Simulation summary

r²SCAN gives strontium orthostannate (P4_2/ncm) (+1.2% (001) biaxial strain) a CBM effective mass of 0.40 m₀.
r2SCAN + spin-orbit coupling predicts that n-type conduction in NaScSi2O6 (C2/c) (remark: The electrons are so heavy that they may hop rather than move in bands, which the calculation assumes) has a peak thermoelectric power factor per relaxation time at 300 K of 13 ×10¹⁰ W/(m K² s), a peak thermoelectric power factor per relaxation time at 600 K of 18 ×10¹⁰ W/(m K² s) and a peak thermoelectric power factor per relaxation time at 900 K of 18 ×10¹⁰ W/(m K² s).
r2SCAN + spin-orbit coupling gives gray arsenic (remark: The undoped crystal's own electrons and holes change the coefficient by 10 μV/K or more up to 10²⁰ per cm³ at 300 K, up to 10²¹ at 600 K and up to 10²¹ at 900 K, and the second set's often at heavier doping and lower temperature too. Those values hang on the overlap, and on giving electrons and holes the same relaxation time. r2SCAN can close a real gap. HSE06 gives these bands no gap) an undoped a-axis Seebeck coefficient at 300 K of 19 uV/K, an undoped a-axis Seebeck coefficient at 600 K of 31 uV/K, an undoped a-axis Seebeck coefficient at 900 K of 32 uV/K, a Sc (undoped, 300 K) of -5 uV/K, a Sc (undoped, 600 K) of -10 uV/K and a Sc (undoped, 900 K) of -19 uV/K.
r²SCAN predicts that Ru9Zn7Sb8 (ruthenium zinc antimonide) (Fm-3m) has a plasma energy ħω_p of 2.01 eV, a √⟨v_F²⟩ of 2.80 ×10⁵ m/s and a bulk resistivity × electron mean free path of 38.8 ×10⁻¹⁶ Ω m².
r2SCAN+U+rVV10 gives cobalt bloom (Co3(AsO4)2·8H2O) a nearest-neighbour H–O distance of 0.98 Å, a nearest-neighbour As–O distance of 1.69 Å and a nearest-neighbour Co–O distance of 2.02 Å.
HSE gives a substitutional Ga impurity at the Ta site in melt-quenched amorphous Ta2O5 (remark: this method missed its lab check; a learned potential made the glass) a site-to-site standard deviation of the vertical transition level (-1 → -2) relative to the valence band maximum of 0.24 eV.
MS-B86bl predicts that Na2TlFeO4 (sodium thallium iron oxide) (P2/m) has a calculated energy band gap of 0.92 eV.
phonons alone in r2SCAN, at 300 K gives ZrBeC (P63/mmc) (spin-orbit: if heavy) an electron-phonon resistivity ρe-ph at T = 300 K of 7.32 μΩ·cm and an electron mean free path λ at 300 K (r2SCAN, with any SOC correction) of 31.6 nm.